Computed values

compound; symmetry; system; theory; work function [eV]
MnNi5; Cmmm; (131) surface; r2SCAN; 4.77